With r2SCAN+SOC, we obtain for hole transport in stannite Ag2CdGeSe4 (I-42m) (remark: The undoped crystal's own electrons and holes change the coefficient by 10 μV/K or more up to 10¹⁹ per cm³ at 600 K and up to 10²⁰ at 900 K, and the second set's often at heavier doping and lower temperature too. Those values, of which some even have their sign reversed, hang on the gap, and on giving electrons and holes the same relaxation time. r2SCAN usually makes a gap too narrow. HSE06 gives these bands a gap of 0.81 eV) a Seebeck coefficient at 300 K and a carrier concentration of 1e+18 cm⁻³ of 481 μV/K, a Seebeck coefficient at 300 K and a carrier concentration of 1e+19 cm⁻³ of 305 μV/K, a Seebeck coefficient at 300 K and a carrier concentration of 1e+20 cm⁻³ of 162 μV/K and a Seebeck coefficient at 300 K and a carrier concentration of 1e+21 cm⁻³ of 75 μV/K. With r2SCAN+SOC, we obtain for electrons as charge carriers in chalcopyrite ZnGeAs2 (I-42d) (remark: The undoped crystal's own electrons and holes change the coefficient by 10 μV/K or more up to 10¹⁸ per cm³ at 900 K, and the second set's often at heavier doping and lower temperature too. Those values hang on the gap, and on giving electrons and holes the same relaxation time. r2SCAN usually makes a gap too narrow. HSE06 gives these bands a gap of 0.96 eV) a Seebeck coefficient at 300 K and a carrier concentration of 1e+18 cm⁻³ of -124 μV/K, a Seebeck coefficient at 300 K and a carrier concentration of 1e+19 cm⁻³ of -73 μV/K and a Seebeck coefficient at 300 K and a carrier concentration of 1e+20 cm⁻³ of -85 μV/K. With HSE06+SOC, we obtain for hole transport in Ir3Ge7 (Im-3m) a Seebeck coefficient at 300 K and a carrier concentration of 1e+18 cm⁻³ of 35 μV/K, a Seebeck coefficient at 300 K and a carrier concentration of 1e+19 cm⁻³ of 36 μV/K, a Seebeck coefficient at 300 K and a carrier concentration of 1e+20 cm⁻³ of 40 μV/K and a Seebeck coefficient at 300 K and a carrier concentration of 1e+21 cm⁻³ of 27 μV/K. Calculations on hole transport in Ca5SnTe6 (C2/m) with HSE06+SOC yield a Seebeck coefficient at 300 K and a carrier concentration of 1e+18 cm⁻³ of 608 μV/K, a Seebeck coefficient at 300 K and a carrier concentration of 1e+19 cm⁻³ of 411 μV/K, a Seebeck coefficient at 300 K and a carrier concentration of 1e+20 cm⁻³ of 226 μV/K and a Seebeck coefficient at 300 K and a carrier concentration of 1e+21 cm⁻³ of 83 μV/K. Calculations on holes in kesterite Ag2ZnGeS4 (I-4) with r2SCAN+SOC yield a Seebeck coefficient at 300 K and a carrier concentration of 1e+18 cm⁻³ of 608 μV/K, a Seebeck coefficient at 300 K and a carrier concentration of 1e+19 cm⁻³ of 414 μV/K, a Seebeck coefficient at 300 K and a carrier concentration of 1e+20 cm⁻³ of 242 μV/K and a Seebeck coefficient at 300 K and a carrier concentration of 1e+21 cm⁻³ of 113 μV/K. Calculations on hole transport in PbSn3Te4 (Pm-3m) with HSE06+SOC yield a Seebeck coefficient at 300 K and a carrier concentration of 1e+18 cm⁻³ of -11 μV/K, a Seebeck coefficient at 300 K and a carrier concentration of 1e+19 cm⁻³ of 34 μV/K, a Seebeck coefficient at 300 K and a carrier concentration of 1e+20 cm⁻³ of 60 μV/K and a Seebeck coefficient at 300 K and a carrier concentration of 1e+21 cm⁻³ of 36 μV/K. Calculations on hole transport in Zn3O(SO4)2 (Cmcm) with HSE06+SOC yield a Seebeck coefficient at 300 K and a carrier concentration of 1e+18 cm⁻³ of 612 μV/K, a Seebeck coefficient at 300 K and a carrier concentration of 1e+19 cm⁻³ of 414 μV/K, a Seebeck coefficient at 300 K and a carrier concentration of 1e+20 cm⁻³ of 224 μV/K and a Seebeck coefficient at 300 K and a carrier concentration of 1e+21 cm⁻³ of 68 μV/K. With HSE06+SOC, we obtain for hole transport in LiSi2B (P4_2/nmc) a Seebeck coefficient at 300 K and a carrier concentration of 1e+18 cm⁻³ of 335 μV/K, a Seebeck coefficient at 300 K and a carrier concentration of 1e+19 cm⁻³ of 152 μV/K and a Seebeck coefficient at 300 K and a carrier concentration of 1e+21 cm⁻³ of 70 μV/K. With r2SCAN+SOC, we obtain for electrons as charge carriers in K2ZnSi2O6 (C222_1) a Seebeck coefficient at 300 K and a carrier concentration of 1e+18 cm⁻³ of -394 μV/K, a Seebeck coefficient at 300 K and a carrier concentration of 1e+19 cm⁻³ of -204 μV/K and a Seebeck coefficient at 300 K and a carrier concentration of 1e+20 cm⁻³ of -63 μV/K. Calculations on electrons as charge carriers in Sr2TeF2 (I4/mmm) with HSE06+SOC yield a Seebeck coefficient at 300 K and a carrier concentration of 1e+18 cm⁻³ of -601 μV/K, a Seebeck coefficient at 300 K and a carrier concentration of 1e+19 cm⁻³ of -403 μV/K, a Seebeck coefficient at 300 K and a carrier concentration of 1e+20 cm⁻³ of -208 μV/K and a Seebeck coefficient at 300 K and a carrier concentration of 1e+21 cm⁻³ of -48 μV/K. With HSE06+SOC, we obtain for electrons as charge carriers in TlSe-type In0.5Ga0.5Se (I4/mcm) a Seebeck coefficient at 300 K and a carrier concentration of 1e+18 cm⁻³ of -55 μV/K, a Seebeck coefficient at 300 K and a carrier concentration of 1e+19 cm⁻³ of -156 μV/K and a Seebeck coefficient at 300 K and a carrier concentration of 1e+20 cm⁻³ of -53 μV/K. Calculations on electrons as charge carriers in Ba2UO2(PO4)2 (P-1) with HSE06+SOC (remark: The electrons are so heavy that they may hop rather than move in bands, which the calculation assumes) yield a Seebeck coefficient at 300 K and a carrier concentration of 1e+18 cm⁻³ of -768 μV/K, a Seebeck coefficient at 300 K and a carrier concentration of 1e+19 cm⁻³ of -570 μV/K, a Seebeck coefficient at 300 K and a carrier concentration of 1e+20 cm⁻³ of -371 μV/K and a Seebeck coefficient at 300 K and a carrier concentration of 1e+21 cm⁻³ of -164 μV/K. Calculations on holes in Zn2TiF8 (C2/m) with r2SCAN+SOC yield a Seebeck coefficient at 300 K and a carrier concentration of 1e+18 cm⁻³ of 770 μV/K, a Seebeck coefficient at 300 K and a carrier concentration of 1e+19 cm⁻³ of 571 μV/K, a Seebeck coefficient at 300 K and a carrier concentration of 1e+20 cm⁻³ of 373 μV/K and a Seebeck coefficient at 300 K and a carrier concentration of 1e+21 cm⁻³ of 175 μV/K. With HSE06+SOC, we obtain for electrons as charge carriers in Sr2AuAs (Fm-3m) a Seebeck coefficient at 300 K and a carrier concentration of 1e+18 cm⁻³ of -504 μV/K, a Seebeck coefficient at 300 K and a carrier concentration of 1e+19 cm⁻³ of -308 μV/K, a Seebeck coefficient at 300 K and a carrier concentration of 1e+20 cm⁻³ of -136 μV/K and a Seebeck coefficient at 300 K and a carrier concentration of 1e+21 cm⁻³ of -46 μV/K. Calculations on electrons as charge carriers in AgMg2AlS4 (I-42m) with HSE06+SOC yield a Seebeck coefficient at 300 K and a carrier concentration of 1e+18 cm⁻³ of -320 μV/K, a Seebeck coefficient at 300 K and a carrier concentration of 1e+19 cm⁻³ of -141 μV/K and a Seebeck coefficient at 300 K and a carrier concentration of 1e+20 cm⁻³ of -38 μV/K. Calculations on electrons as charge carriers in CaCu2S2 (P-3m1) with r2SCAN+SOC yield a Seebeck coefficient at 300 K and a carrier concentration of 1e+18 cm⁻³ of -303 μV/K, a Seebeck coefficient at 300 K and a carrier concentration of 1e+19 cm⁻³ of -129 μV/K and a Seebeck coefficient at 300 K and a carrier concentration of 1e+20 cm⁻³ of -36 μV/K.